DFT results

Within DFT-r2SCAN, Ti3MnC3N (Pm-3m, No. 221) is found to have a volume of the unit cell (8 atoms) of 77.36 Å³.
CrMn2Ni (Fm-3m) was studied in MS-B86bl (remark: doubtful), where its volume of the unit cell equals 204.0 Å³, its number of atoms in the cell equals 16 and its volume per atom equals 12.75 Å³.
Within Stillinger-Weber (force field), Hg5S3Te2 (I-4m2, No. 119) is found to have a volume of the unit cell of 564.6 Å³, a number of formula units Z of 2 and a volume per atom of 28.23 Å³.
Within MACE-MPA-0 (machine-learned potential), InAl3SbAs3 (R3m) is found to have a volume of the unit cell (hexagonal axes) of 1252 Å³, a number of atoms in the cell of 48 and a volume per atom of 26.09 Å³.
Within PET-OMAD-S (machine-learned potential), ScMoN3 (Cmcm) is found to have a volume of the unit cell (20 atoms) of 239.4 Å³ and a volume per atom of 11.97 Å³.
Within PET-OMat-S (machine-learned potential), ScFeSi (P4/nmm, No. 129) is found to have a volume of the unit cell of 93.93 Å³ and a number of formula units Z of 2.
Within r²SCAN+U, Mg2MoO4 (P4_122, No. 91) is found to have a volume of the unit cell (Z = 4) of 315.3 Å³.
tetragonal perovskite calcium manganate was studied in r²SCAN+U, where its volume of the unit cell (Z = 4) equals 206.0 Å³ and its volume per atom equals 10.30 Å³.